Computed values

Ta2V2CN [Cm] | DFT-r2SCAN | net magnetic moment 0.00 μB/formula unit
Co13Ni3 [Amm2] | DFT-r2SCAN | net magnetic moment 25.40 μB/formula unit